Computed values

r²SCAN run on Zn3(PO4)2·H2O (space group P21/c) finished: electron effective mass mn* (density of states) = 0.45 mₑ, conduction band effective density of states Nc at 300 K = 7.7e+18 per cm³, energy of the next conduction band above the lowest one = 0.51 eV, mh = 13 mₑ, hole density-of-states effective mass = 9.4 mₑ, VB effective density of states at 300 K = 7.2e+20 per cm³